{"formula": "Be2MnCl6", "sg": "C2/c", "xc": "r²SCAN+U shifted to the HSE06 gap", "n∞": 1.68, "optical permittivity ε_opt": 2.84, "real refractive index (589 nm)": 1.70, "static electronic birefringence": 0.010, "Δn(589 nm)": 0.011, "Abbe number (νd)": 49}
{"formula": "InU3O10", "sg": "P-1", "xc": "r²SCAN+U shifted to the HSE06 gap", "n∞": 2.07, "optical permittivity ε_opt": 4.27, "real refractive index (589 nm)": 2.13, "static electronic birefringence": 0.086, "Δn(589 nm)": 0.101, "optical absorption edge at 1 μm⁻¹ (direct transitions only) [eV]": 2.76}
{"formula": "CdC2O2N2H6I2", "sg": "P-1", "xc": "r²SCAN+rVV10 shifted to the HSE06 gap", "n∞": 1.83, "optical permittivity ε_opt": 3.34, "real refractive index (589 nm)": 1.87, "static electronic birefringence": 0.114, "Δn(589 nm)": 0.124, "Abbe number (νd)": 25}
{"formula": "C6H12N2O7P2", "sg": "P-1", "xc": "r²SCAN+rVV10 shifted to the HSE06 gap", "n∞": 1.65, "optical permittivity ε_opt": 2.74, "real refractive index (589 nm)": 1.68, "static electronic birefringence": 0.181, "Δn(589 nm)": 0.200, "Abbe number (νd)": 38}
{"formula": "SrZn2N2", "sg": "C2/m", "xc": "r²SCAN shifted to the HSE06 gap", "n∞": 2.55, "optical permittivity ε_opt": 6.52, "real refractive index (589 nm)": 2.79, "static electronic birefringence": 0.060, "Δn(589 nm)": 0.167, "optical absorption edge at 1 μm⁻¹ (direct transitions only) [eV]": 1.69}
{"formula": "Li6CuB4O10", "sg": "P-1", "xc": "r²SCAN shifted to the HSE06 gap", "n∞": 1.58, "optical permittivity ε_opt": 2.49, "real refractive index (589 nm)": 1.59, "static electronic birefringence": 0.129, "Δn(589 nm)": 0.138, "Abbe number (νd)": 63}
{"formula": "Ba2SrAs2", "sg": "P2_1/c", "xc": "r²SCAN+rVV10 shifted to the HSE06 gap", "n∞": 2.74, "optical permittivity ε_opt": 7.51, "real refractive index (589 nm)": 3.58, "static electronic birefringence": 0.073, "Δn(589 nm)": 0.113, "optical absorption edge at 1 μm⁻¹ (direct transitions only) [eV]": 1.97}
{"formula": "KLiTiS3", "sg": "C2/c", "xc": "r²SCAN shifted to the HSE06 gap", "n∞": 2.39, "optical permittivity ε_opt": 5.73, "real refractive index (589 nm)": 2.84, "static electronic birefringence": 0.249, "Δn(589 nm)": 0.623, "optical absorption edge at 1 μm⁻¹ (direct transitions only) [eV]": 2.06}